Calculated properties

NiAs-type LaI | r²SCAN+rVV10 | magnetic moment 0.00 μB/formula unit